Calculated properties

When YRbO2 in P63/mmc, #194 (gap: G0W0) is calculated with the Bethe-Salpeter equation (on r2SCAN's bands, from G0W0's gap), the calculated first bright exciton energy (based on the G0W0 gap) is 5.69 eV.
We ran r2SCAN fit to orders on Mg2Cr4SeS7 in R3m (transition: Curie) and found that its Curie-Weiss temperature from energy mapping is 198 K, its magnon bandwidth W from a fit to the energies of magnetic configurations is 56 meV and its D_sw (energy-mapping method) is 28 meV Å².
When antifluorite potassium selenide is calculated with HSE06@PBE, the calculated band gap E_g is 3.05 eV.
When AlMoC2 in P-6m2 is calculated with r²SCAN, the calculated band gap E_g is 0.00 eV.
When NiW3 in Pm-3m, #221 is calculated with GGA-PBE, the ΔE_f is 0.18 eV atom⁻¹.
We ran r²SCAN on Sn4Ru4GdSb2 in I-42m, #121 and found that its magnetic moment is 0.00 Bohr magnetons per atom.
When Tc2TiZr2 in I4/mmm, #139 is calculated with anisotropic Eliashberg theory in PBEsol, the superconducting transition temperature from anisotropic Eliashberg theory is 11.0 K.
We ran DD-r2SCANH on Mg2TiO4 in Imma and found that its calculated band gap E_g is 6.43 eV.
When Ni8CoFe3 in P2/m, #10 is calculated with EAM (force field) (remark: without LO-TO splitting), the maximum zone-center phonon frequency (no LO-TO splitting) is 311 1/cm.
We ran MS2 on ScYSi2O7 in C2, #5 (remark: doubtful: it includes the strain energy of another functional's geometry) and found that its ΔE_f is -3.22 eV atom⁻¹.
We ran GGA-PBEsol on ordered In0.5Ga0.5N in P-4m2, #115 (remark: without LO-TO splitting) and found that its maximum zone-center phonon frequency (no LO-TO splitting) is 611 1/cm.
We ran GW (G₀W₀@PBE) on CaF2 in Fm-3m and found that its calculated E_g (direct) is 11.00 eV. In experiments on it, the smallest direct gap is 11.7 eV (fluorite, single crystal, Γ15-Γ1 interband transition, above exciton peak, reflection spectra).